First-principles data

| crystal | space group | theory | remark | result |
|---|---|---|---|---|
| LaCoSiP | No. 129 | HSE06 | doubtful: the cells may be in different spin or electronic states, so their differences needn't come from the stated change; another spin order may be lower | magnetic moment 0.54 μB per formula unit |
| SrLaNiH5 | P21/m | r2SCAN | - | magnetic moment 0.00 μB/formula unit |
| YReFe₂B₂ | No. 166 | r2SCAN | - | total magnetic moment 0.00 μB per formula unit |
| Al₃BC | No. 160 | r2SCAN | - | total spin moment per formula unit 0.00 μB |
| NiSO₄ | No. 63 | optB86b-vdW | in its own antiferromagnetic order | net magnetic moment 0.00 μB per formula unit |
| Tm2Ni9Be8 | R-3m | PBE | 4f moments left out | magnetic moment 0.00 μB per formula unit |
| AlHf₅N₈ | No. 216 | r2SCAN | the magnetic order is undecided | total magnetic moment per formula unit 0.99 μB |
| Na2TeO3 | Cmc21 | r2SCAN | - | magnetic moment 0.00 μB per formula unit |